First-principles data

Crystal, Symmetry, Functional, Result
B2 TlBr, -, LAK, unit cell volume (2 atoms) 68.36 Å³
PbSi6C, No. 111, DFT-PBEsol, unit cell volume (Z = 1) 150.0 Å³
Zr2RuSi2, Immm, DFT (r2SCAN), unit cell volume (10 atoms) 167.2 Å³
Sc6InN7, R-3m, PET-MAD-S 1.6 (machine-learned potential), unit cell volume (hexagonal axes) 480.2 Å³; number of formula units Z 3
Mg5FeCl12, No. 12, r2SCAN+U+rVV10, unit cell volume 792.7 Å³; number of formula units Z 2
NaTl2AlF6, R-3m, DFT (r2SCAN), unit cell volume (hexagonal axes) 895.2 Å³; number of atoms in the cell 60; volume per atom 14.92 Å³
B4N3As, P3m1, PET-OMat-S (machine-learned potential), unit cell volume 60.56 Å³; number of formula units Z 1
ordered Hf0.2Ti0.8N, No. 166, DFT (r2SCAN), "unit cell volume (hexagonal axes, 30 atoms) 297.9 Å³"
R8 Si, No. 148, DFT-PBE, "unit cell volume (hexagonal axes, 24 atoms) 437.1 Å³"
Sr4Sc4In3Ga, I4mm, DFT-PBEsol, unit cell volume 726.6 Å³; number of formula units Z 2
Sn4PS2Cl, C2, r2SCAN+rVV10, unit cell volume (32 atoms) 816.0 Å³
Mn2FeGa3, No. 123, DFT (r2SCAN), unit cell volume 161.2 Å³; number of atoms in the cell 12
PbSrHfSnO6, Pmmm, MACE-MPA-0 (machine-learned potential), unit cell volume (Z = 1) 140.7 Å³
AlB3P2Bi2, No. 35, DFT (r2SCAN), unit cell volume (16 atoms) 288.9 Å³; volume per atom 18.06 Å³
KAuF6, No. 148, r2SCAN+rVV10, "unit cell volume (hexagonal axes, Z = 3) 333.6 Å³"
ordered Bi2S1.5Te1.5, No. 12, PBE+D3(BJ), unit cell volume (20 atoms) 603.0 Å³; volume per atom 30.15 Å³
Cs2NiCdH6, Fm-3m, r2SCAN+rVV10, unit cell volume (40 atoms) 662.4 Å³
Cs2Ti(TeO3)3, P63/m, r2SCANh, unit cell volume 619.8 Å³; number of formula units Z 2
SrGeZnSb2, No. 36, DFT (r2SCAN), unit cell volume (20 atoms) 556.7 Å³; volume per atom 27.83 Å³
EuI2, No. 62, DFT (r2SCAN), unit cell volume 508.0 Å³; number of atoms in the cell 12
CdZn3O4, No. 166, DFT (r2SCAN), unit cell volume (hexagonal axes) 254.1 Å³; number of formula units Z 3
Y3Co2Ga, No. 123, hybrid DFT (HSE06), unit cell volume 129.0 Å³; number of formula units Z 1
ZnNiAl4O8, No. 216, r2SCAN+U, unit cell volume 528.6 Å³; number of formula units Z 4; volume per atom 9.440 Å³
SrCdO2, P4/mmm, PET-OMat-S (machine-learned potential), unit cell volume 62.73 Å³; number of atoms in the cell 4